Computed values

a Cu3Au(111)/Al-terminated V2AlC(0001) stack was studied in r²SCAN+rVV10, where its work of separation equals 3.16 J/m², its work of adhesion (at most twice the metal's surface energy) equals 3.16 J/m², its contact angle equals 20 degrees and its spacing equals 2.17 Å.

Within r²SCAN+rVV10, rhombohedral GeTe(11-20) deposited on tetragonal PtS(112), fit 2 is found to have a work of separation of 1.27 J/m², a shortest distance across of 2.37 Å and an interface dipole of -0.670 eV.

R-3m CuCrO2(1-102) on Pnma SrHfO3(010) was studied in r²SCAN+rVV10, where its work of separation equals 1.88 J/m², its shortest distance across equals 2.05 Å and its interface dipole equals 1.45 eV.

Within r²SCAN+rVV10, tetragonal Ta3B2(110) deposited on orthorhombic In4Te3(010) (remark: this method failed a lab check: work of separation) is found to have a work of separation of 2.10 J/m².

Within r²SCAN+rVV10, tetragonal KrF2(112) deposited on tetragonal CdGeAs2(110) is found to have a work of separation of 5.53 J/m², a shortest distance across of 1.78 Å and an interface dipole of 1.80 eV.

Within r²SCAN+rVV10, rhombohedral AlF3(01-12) deposited on TiO2(100) (P4_2/mnm) is found to have a work of separation of 1.11 J/m², a shortest distance across of 1.85 Å and an interface dipole of 2.45 eV.

Within r²SCAN+rVV10, Fm-3m Ag(111) on Cc Cu2GeS3(010) (remark: this method failed a lab check: work of separation) is found to have a work of separation of 1.22 J/m².

Within r²SCAN+rVV10, P42/mnm IrO2(110) on P63mc AlN(10-10) (remark: this method failed a lab check: work of separation) is found to have a work of separation of 2.17 J/m².

Within r²SCAN+rVV10, orthorhombic FeAl3Si2(001) deposited on orthorhombic SiB3(100) (remark: this method failed a lab check: work of separation) is found to have a work of separation of 3.17 J/m².

Within r²SCAN+rVV10, hexagonal Hf5Si3(0001) deposited on W(111) (Im-3m), fit 2 is found to have a work of separation of 5.74 J/m², a shortest distance across of 2.59 Å and a contact potential of -1.18 eV.

Within r²SCAN+rVV10, Immm V3B4(110) on P212121 GeF2(011) (remark: this method failed a lab check: work of separation) is found to have a work of separation of 1.16 J/m².

P-3m1 BaMg2Bi2(0001) on Pmc21 ScAlN2(010) [wurtzite (10-10)], fit 2 was studied in r²SCAN+rVV10, where its work of separation equals 1.66 J/m², its shortest distance across equals 2.04 Å and its interface dipole equals 1.29 eV.

Within r²SCAN+rVV10, tetragonal ZnSiAs2(101) deposited on hexagonal InGaO3(11-20) is found to have a work of separation of 0.90 J/m², a shortest distance across of 1.88 Å and an interface dipole of 0.52 eV.

Within r²SCAN+rVV10, cubic Cu(100) deposited on cubic KZnF3(100) (remark: this method failed a lab check: work of separation) is found to have a work of separation of 0.919 J/m².

Within r²SCAN+rVV10, cubic KI(100) deposited on cubic C(100) is found to have a work of separation of 0.36 J/m², a shortest distance across of 3.32 Å and an interface dipole of -0.62 eV.

Within r²SCAN+rVV10, cubic BaSnO3(110) deposited on monoclinic As2Se3(010), fit 2 is found to have a work of separation of 0.711 J/m², a shortest distance across of 1.83 Å and an interface dipole of -0.163 eV.

I4/mmm Ba2ZrS4(001) on Fd-3m Si(110), fit 2 was studied in r²SCAN+rVV10, where its work of separation equals 0.881 J/m², its shortest distance across equals 2.18 Å and its interface dipole equals -2.04 eV.

Within r²SCAN+rVV10, tetragonal Mn3Ga(112) deposited on tetragonal FePt(101) is found to have a work of separation of 3.95 J/m², a shortest distance across of 2.63 Å and a contact potential of -0.202 eV.

tetragonal Zr2Ni(101) deposited on cubic K3OI(100) was studied in r²SCAN+rVV10 (remark: this method failed a lab check: work of separation), where its work of separation equals 1.96 J/m².

Ia-3d Gd3Ga5O12(110) on P-4m2 AlInAs2(112) [zincblende (110)] was studied in r²SCAN+rVV10, where its work of separation equals 1.19 J/m², its shortest distance across equals 1.72 Å and its interface dipole equals -0.33 eV.

Within r²SCAN+rVV10, I4/mmm MoSi2(001) on Pnma Ru4Si3(001) is found to have a work of separation of 3.95 J/m², a shortest distance across of 2.23 Å and a contact potential of 0.04 eV.

Within r²SCAN+rVV10, rhombohedral Pt3Te4(0001) deposited on orthorhombic Cu3Sn(001) is found to have a work of separation of 0.75 J/m², a shortest distance across of 2.76 Å and a contact potential of 0.15 eV.

orthorhombic K2Se3(110) deposited on rhombohedral CaUO4(01-12) was studied in r²SCAN+rVV10, where its work of separation equals 0.446 J/m², its shortest distance across equals 2.55 Å and its interface dipole equals -0.402 eV.

tetragonal Na2HgO2(110) deposited on tetragonal CuInS2(110) was studied in r²SCAN+rVV10, where its work of separation equals 0.680 J/m², its shortest distance across equals 2.12 Å and its interface dipole equals -1.96 eV.

Within r²SCAN+rVV10, a Cu(111)/LaPO4(010) stack (remark: this method failed a lab check: a work of adhesion's change between two substrates) is found to have a work of separation of 0.59 J/m², a work of adhesion (at most twice the metal's surface energy) of 0.59 J/m² and a contact angle of 133 degrees.

cubic RbF(100) deposited on cubic BaO(100), fit 2 was studied in r²SCAN+rVV10, where its work of separation equals 0.254 J/m², its shortest distance across equals 3.18 Å and its interface dipole equals -0.527 eV.

cubic Ir2P(100) deposited on monoclinic Gd3BiO3(100) was studied in r²SCAN+rVV10 (remark: this method failed a lab check: work of separation), where its work of separation equals 2.86 J/m².

Within r²SCAN+rVV10, tetragonal VNi3(112) deposited on hexagonal Be(0001) is found to have a work of separation of 4.54 J/m², a shortest distance across of 2.07 Å and a contact potential of -0.22 eV.

Within r²SCAN+rVV10, Fm-3m Ag(111) on P21/c La2SiO5(100) (remark: this method failed a lab check: work of separation) is found to have a work of separation of 0.75 J/m².

tetragonal AlGaAs2(112) [zincblende (110)] deposited on cubic Sc2O3(110) was studied in r²SCAN+rVV10, where its work of separation equals 0.796 J/m², its shortest distance across equals 1.75 Å and its interface dipole equals 2.06 eV.

trigonal Ge2Sb2Te5(0001) deposited on hexagonal WSe2(0001) was studied in r²SCAN+rVV10, where its work of separation equals 0.27 J/m², its shortest distance across equals 3.61 Å and its interface dipole equals 0.02 eV.

Within r²SCAN+rVV10, tetragonal SrWO4(001) deposited on orthorhombic Ta3N5(110) is found to have a work of separation of 0.99 J/m², a shortest distance across of 1.96 Å and an interface dipole of -0.60 eV.